- Cu2TeCl2 in P-1: r2SCAN+rVV10 shifted to the HSE06 gap direct absorption edge (α = 10 μm⁻¹) 0.63 eV, coefficient of direct absorption for 589 nm light 58 per μm, limiting efficiency of a 0.5-micrometre-thick solar cell based on the direct absorption spectrum 10.9 %
- C<sub>30</sub>H<sub>30</sub>O<sub>4</sub> in P-1: r2SCAN+rVV10 shifted to the HSE06 gap direct absorption edge (α = 10 μm⁻¹) 1.81 eV, limiting efficiency of a 0.5-micrometre-thick solar cell based on the direct absorption spectrum 14.2 %
- Bi<sub>12</sub>GeO<sub>20</sub> in I23: r2SCAN shifted to the HSE06 gap with spin–orbit coupling direct absorption edge (α = 10 μm⁻¹) 3.80 eV, coefficient of direct absorption for 589 nm light 0.00 per μm, limiting efficiency of a 0.5-micrometre-thick solar cell based on the direct absorption spectrum 1.0 %
- sulvanite Cu<sub>3</sub>NbS<sub>4</sub>: r2SCAN shifted to the HSE06 gap direct absorption edge (α = 10 μm⁻¹) 3.31 eV, coefficient of direct absorption for 589 nm light 0.00 per μm, limiting efficiency of a 0.5-micrometre-thick solar cell based on the direct absorption spectrum 2.5 %
- Cs2LiBiBr6 in Fm-3m: r2SCAN shifted to the HSE06 gap with spin–orbit coupling direct absorption edge (α = 10 μm⁻¹) 3.26 eV, coefficient of direct absorption for 589 nm light 0.00 per μm, limiting efficiency of a 0.5-micrometre-thick solar cell based on the direct absorption spectrum 3.2 %
- At6 Cs2 Gd1 Li1 in Fm3̄m, no. 225: r2SCAN+rVV10 shifted to the HSE06 gap direct absorption edge (α = 10 μm⁻¹) 4.45 eV, coefficient of direct absorption for 589 nm light 0.00 per μm, limiting efficiency of a 0.5-micrometre-thick solar cell based on the direct absorption spectrum 1.6 %
- Fr<sub>2</sub>PaI<sub>6</sub> in Fm-3m: r2SCAN+rVV10 shifted to the HSE06 gap direct absorption edge (α = 10 μm⁻¹) 5.19 eV, coefficient of direct absorption for 589 nm light 0.00 per μm, limiting efficiency of a 0.5-micrometre-thick solar cell based on the direct absorption spectrum 0.1 %
- KRaEuWO<sub>6</sub> in F-43m: r2SCAN shifted to the HSE06 gap direct absorption edge (α = 10 μm⁻¹) 3.49 eV, coefficient of direct absorption for 589 nm light 0.00 per μm, limiting efficiency of a 0.5-micrometre-thick solar cell based on the direct absorption spectrum 1.7 %
- ringwoodite (Mg<sub>2</sub>SiO<sub>4</sub>): r2SCAN shifted to the HSE06 gap direct absorption edge (α = 10 μm⁻¹) 7.84 eV, coefficient of direct absorption for 589 nm light 0.00 per μm, limiting efficiency of a 0.5-micrometre-thick solar cell based on the direct absorption spectrum 0.0 %
- Fr<sub>2</sub>NaPuI<sub>6</sub> in Fm-3m: r2SCAN+rVV10 shifted to the HSE06 gap direct absorption edge (α = 10 μm⁻¹) 5.14 eV, coefficient of direct absorption for 589 nm light 0.00 per μm, limiting efficiency of a 0.5-micrometre-thick solar cell based on the direct absorption spectrum 1.0 %
- RbUBr<sub>4</sub> in C2/c: r2SCAN+U shifted to the HSE06 gap direct absorption edge (α = 10 μm⁻¹) 0.60 eV
- Na<sub>3</sub>Cu<sub>2</sub>IrO<sub>6</sub> in C2/m: r2SCAN shifted to the HSE06 gap direct absorption edge (α = 10 μm⁻¹) 0.73 eV, limiting efficiency of a 0.5-micrometre-thick solar cell based on the direct absorption spectrum 9.8 %
- Rb2KInF6 in Fm-3m: r2SCAN shifted to the HSE06 gap direct absorption edge (α = 10 μm⁻¹) 8.48 eV, coefficient of direct absorption for 589 nm light 0.00 per μm, limiting efficiency of a 0.5-micrometre-thick solar cell based on the direct absorption spectrum 0.0 %
- Li2Pb3USe6 in C2/m: r2SCAN+rVV10 shifted to the HSE06 gap direct absorption edge (α = 10 μm⁻¹) 3.15 eV
- KBaRhF<sub>6</sub> in F-43m: r2SCAN shifted to the HSE06 gap direct absorption edge (α = 10 μm⁻¹) 8.05 eV, coefficient of direct absorption for 589 nm light 0.00 per μm, limiting efficiency of a 0.5-micrometre-thick solar cell based on the direct absorption spectrum 0.0 %